At the r2SCAN meta-GGA level, Sc2AgSi3 in Fmmm (remark: metallic, and in good metals electrons carry most of the heat) shows a B/G of 1.98, a v_l of 6.25 km s⁻¹, a transverse wave speed c_T of 3.43 km s⁻¹, an average sound velocity of 3.83 km s⁻¹, a Debye temperature (Θ_D) of 438 K and a glass limit of κ_lat of 1.1 W/(m K). At the r2SCAN meta-GGA level, NaLiGeTeO6 in R3, #146 (cell parameters taken from NaLiTiTeO6) shows an onset energy of strong light absorption (abs. coeff. 10/μm) of 4.412 eV, an optical reflectivity at a wavelength of 589 nm of 9.161 %, a 589 nm refractive index of 1.868, an extinction coefficient at 589 nm of 0.000, a 193 nm refractive index of 1.815 and an extinction coefficient at 193 nm of 0.131. According to r2SCAN meta-GGA, YGa in Cmcm, #63 has an electric field gradient V_zz at Y of 1.80 ×10²¹ V/m², an EFG asymmetry parameter η at the Y site of 0.31, an electric field gradient V_zz at Ga of 3.04 ×10²¹ V/m², an EFG asymmetry parameter η at the Ga site of 1, a magnitude of the Ga quadrupole coupling constant of 12.6 MHz and a frequency of the uppermost Ga NQR line of 7.25 MHz. According to r2SCAN meta-GGA, Y2MnPt4Al3 in P-4m2, #115 has an abs(m_spin) on Mn (SOC) of 3.82 Bohr magnetons. According to r2SCAN meta-GGA, MnIr5Ga4 in P4/mmm, #123 has an E_form of -0.46 eV/atom. According to r2SCAN meta-GGA, a self-trapped hole (STH) in Tb3ONSe2 in C2/m, #12 (remark: no self-trapped carrier was found) has a trapping energy of 0.00 eV. At the DFT-LDA level, Ge7C in Pm, #6 shows a DOS within ~0.2 eV of E_F of 0.086 states/eV per atom, a Hill-averaged shear modulus G_H of 59.77 GPa, an E_VRH of 145.8 GPa, a Hill-averaged Poisson ratio of 0.219, an empirical-model Hv of 9.025 GPa and a longitudinal wave velocity of the polycrystalline aggregate of 5.389 km s⁻¹. According to HSE06 hybrid DFT, negative charge carriers (e⁻) in NdAsO4 in I41/a, #88 has a max. power factor/τ (T = 300 K) of 24 ×10¹⁰ W/(m K² s), a max. power factor/τ (T = 600 K) of 55 ×10¹⁰ W/(m K² s) and a max. power factor/τ (T = 900 K) of 77 ×10¹⁰ W/(m K² s). At the r²SCAN and r²SCAN+rVV10 level, BiInS in C2/m, #12 shows a wavenumber of the highest-lying longitudinal polar phonon of 273 cm⁻¹. At the r²SCAN with HSE06 band edges level, Al_Si in X1-Lu2SiO5 (remark: further charges may be stable) shows a number of unpaired electrons (q = 0) of 1 and a number of unpaired electrons (q = -1) of 0.00. At the r²SCAN+rVV10 level, Na5H29I2O24 in P-1, #2 shows an electric field gradient V_zz at I of 10.2 ×10²¹ V/m², an EFG asymmetry parameter η at the I site of 0.43, a magnitude of the I quadrupole coupling constant of 170 MHz and a frequency of the uppermost I NQR line of 49.2 MHz. According to HSE06 hybrid DFT, B4PAsSb2 in Amm2 (remark: doubtful: it includes the strain energy of another functional's geometry) has an E_form of 0.11 eV/atom. According to r2SCAN meta-GGA, Rb2Tl2PdO6 in C2/m, #12 (T = 600 K) has a third- to second-order force ratio F_3/F_2 in percent at classical thermal displacements of 24, a 4ph percentage of the scattering rate of heat-carrying modes of 17 and a percentage contribution of tunneling to thermal conductivity of 17. According to r²SCAN+SOC, V_Pd^{×} in PtPd3Cu3 in R-3, #148 (28-atom supercell, elemental reference states) (remark: doubtful: it includes the strain energy of another functional's geometry) has an energy of formation of 1.30 eV. At the r²SCAN+rVV10 level, MoO2(100) (P42/mnm)/ZrB12(110) (Fm-3m) shows a closest atomic contact across the interface of 1.38 Å and a Φ(film) − Φ(substrate) of 1.31 eV. At the r²SCAN+U level, LaFeTeO6 in P-31c, #163 (T = 300 K) shows a Λ_median of heat-carrying phonons of 22 nm, a median velocity of the phonons responsible for heat conduction of 2.7 km s⁻¹ and a τ_median of heat-conducting phonons of 8.0 ps. According to MACE-MPA-0 (machine-learned potential), Sr2AuO2I in R-3m, #166 has a Hill-averaged shear modulus G_H of 14.75 GPa, an E_VRH of 39.41 GPa, a C11 of 65.62 GPa, a C12 of 32.99 GPa, a C13 of 24.76 GPa and a C33 of 64.22 GPa. According to r2SCAN meta-GGA, Ra5HO4 in C2/m, #12 has an average partial charge on radium by Bader partitioning of 1.37 e, an average partial charge on oxygen by Bader partitioning of -1.53 e and an average partial charge on hydrogen by Bader partitioning of -0.77 e. According to HSE06 + spin-orbit coupling, BeAlB in F-43m, #216 has an undoped Seebeck coefficient at room temperature in the density-of-states scattering model of -246 μV K⁻¹, an undoped Seebeck coefficient at 600 K in the density-of-states scattering model of -140 μV K⁻¹ and an undoped Seebeck coefficient at 900 K in the density-of-states scattering model of -100 μV K⁻¹. According to r²SCAN+rVV10, C10H12N2O4S in P-1, #2 has a 44 component of the elastic stiffness tensor in Voigt notation of 10.8 GPa, a 55 component of the elastic stiffness tensor in Voigt notation of 10.0 GPa, a 66 component of the elastic stiffness tensor in Voigt notation of 4.7 GPa, a 14 component of the elastic stiffness tensor in Voigt notation of -3.0 GPa, a 15 component of the elastic stiffness tensor in Voigt notation of 0.0 GPa and a 16 component of the elastic stiffness tensor in Voigt notation of -1.9 GPa. At the HSE06 hybrid DFT level, SrPbO2 in P21/m shows a theoretical energy gap of 3.18 eV. At the r²SCAN+rVV10 level, TlYSiS4 in P212121, #19 shows a 6s orbital population per Tl atom (occupied states) of 1.9, an occupied Tl 6s band centre relative to the VBM of -3.62 eV, a 6p orbital population per Tl atom (occupied states) of 0.8, a 4d orbital population per Y atom (occupied states) of 1.7, a 3p orbital population per Si atom (occupied states) of 2.2 and a 3p orbital population per S atom (occupied states) of 4.7. At the DFT (PBEsol) level, a neutral Rh vacancy in Zr2RhNiCu2In2 in P-4m2 (32-atom cell) shows a DOS within ~0.4 eV of E_F of 0.566 states/eV per atom. At the B3LYP level, Pb4V2O4(Se2O5)(SeO3)4 in Fdd2 shows an E_form of -1.32 eV/atom. According to SevenNet-l3i5 (machine-learned potential), NaLaHfSnO6 in R3, #146 has a Hill-averaged shear modulus G_H of 63.24 GPa, an E_VRH of 164.3 GPa, a C11 of 260.6 GPa, a C12 of 116.4 GPa, a C13 of 81.60 GPa and a C33 of 179.2 GPa. According to r2SCAN meta-GGA, non-crystalline iron-zirconium-cobalt-phosphorus (72 at.% Fe, 13 at.% Zr, 6 at.% Co and 9 at.% P) (remark: a learned potential made the glass) has a density d of 7.30 g/cm³. According to r²SCAN+U+rVV10, Mn3CrO8 in R-3m, #166 has a mean-field ordering temperature of 257 K and a θ_CW of 238 K. At the r²SCAN+U level, beta-CoSO4 (T = 600 K) shows a cutoff frequency for 50% of the phonon heat transport in 100 nm grains of 76 cm⁻¹ and a cutoff frequency for 90% of the phonon heat transport in 100 nm grains of 304 cm⁻¹. At the HSE06 + spin-orbit coupling level, P2TeSe6 in R3, #146 shows an intrinsic a-axis conductivity normalised by the relaxation time τ at 900 K of 0.00073 ×10¹⁸ per Ω m s and an undoped conductivity σ along lattice vector c divided by scattering time τ at 900 K of 0.00054 ×10¹⁸ per Ω m s. At the r2SCAN meta-GGA level, BaGaTh6N4 in P4/mmm, #123 shows a compression modulus of 85 GPa. According to B3LYP, L21 Mn2VAl has a cell length a of 6.220 Å. Experiment gives it a = 5.897 Å (L2_1). At the HSE06 + spin-orbit coupling level, negative charge carriers (e⁻) in CuIrSiS4 in Imma, #74 shows a maximum PF/τ at room temperature with a Seebeck coefficient of at least 100 μV/K in magnitude of 2.8 ×10¹⁰ W/(m K² s) and a maximum PF/τ at 600 K with a Seebeck coefficient of at least 100 μV/K in magnitude of 10 ×10¹⁰ W/(m K² s).